When Ge3LiPt4Sr2 (P-4m2, #115) is calculated with r2SCAN, the energy above hull (E_hull) is 0.0 meV per atom, the cohesive energy (E_coh) is 4.82 eV per atom, the electronic DOS g(E_F) is 0.47 per eV per atom, the bare electronic specific heat coefficient γ is 11.1 mJ/(mol K²), the ρ is 10.12 g cm⁻³ and the heat of formation with spin-orbit effects included is -0.840 eV per atom. We ran r2SCAN on Cu3IrPt4 (I4/mmm, #139) and found that its energy above hull (E_hull) is 50 meV per atom, its cohesive energy (E_coh) is 5.29 eV per atom, its electronic DOS g(E_F) is 0.51 per eV per atom, its bare electronic specific heat coefficient γ is 9.68 mJ/(mol K²), its ρ is 17.49 g cm⁻³ and its heat of formation with spin-orbit effects included is -0.091 eV per atom. We ran r2SCAN on GaNiPdTi (F-43m, #216) and found that its energy above hull (E_hull) is 49 meV per atom, its cohesive energy (E_coh) is 4.64 eV per atom, its electronic DOS g(E_F) is 0.83 per eV per atom, its bare electronic specific heat coefficient γ is 7.84 mJ/(mol K²) and its ρ is 8.53 g cm⁻³. We ran r2SCAN on Na3Np2Se6V (C2/m, #12) and found that its energy above hull (E_hull) is 15 meV per atom, its cohesive energy (E_coh) is 4.22 eV per atom, its electronic DOS g(E_F) is 0.18 per eV per atom, its bare electronic specific heat coefficient γ is 5.0 mJ/(mol K²), its ρ is 5.91 g cm⁻³ and its heat of formation with spin-orbit effects included is -1.546 eV per atom. When AlCrO6Ti (P4_2nm, #102) is calculated with r2SCAN+U, the energy above hull (E_hull) is 99 meV per atom, the electronic DOS g(E_F) is 0.05 per eV per atom, the bare electronic specific heat coefficient γ is 0.99 mJ/(mol K²) and the ρ is 4.31 g cm⁻³. We ran r2SCAN on HfScZr14 (Amm2, #38) and found that its energy above hull (E_hull) is 79 meV per atom, its cohesive energy (E_coh) is 5.57 eV per atom, its electronic DOS g(E_F) is 0.97 per eV per atom, its bare electronic specific heat coefficient γ is 36.6 mJ/(mol K²), its ρ is 6.69 g cm⁻³ and its heat of formation with spin-orbit effects included is 0.061 eV per atom. We ran r2SCAN on GaLa2Si2 (Immm, #71) and found that its energy above hull (E_hull) is 134 meV per atom, its cohesive energy (E_coh) is 4.68 eV per atom, its electronic DOS g(E_F) is 0.62 per eV per atom, its bare electronic specific heat coefficient γ is 7.35 mJ/(mol K²) and its ρ is 5.65 g cm⁻³. We ran r2SCAN on Hf3Rh2CuGaAl2 (Amm2) and found that its energy above hull (E_hull) is 16 meV per atom, its cohesive energy (E_coh) is 5.64 eV per atom, its electronic DOS g(E_F) is 0.24 per eV per atom, its bare electronic specific heat coefficient γ is 5.04 mJ/(mol K²), its ρ is 10.4 g cm⁻³ and its heat of formation with spin-orbit effects included is -0.760 eV per atom.